DFT results

[PBEsol+DMFT] orthorhombic Ti2NbCo (space group Cmmm): Sommerfeld constant = 11.796 mJ/(mol K²)
[PBEsol+DMFT] tetragonal Ti3TaMoAl (space group I4/mmm): Sommerfeld constant = 22.260 mJ/(mol K²)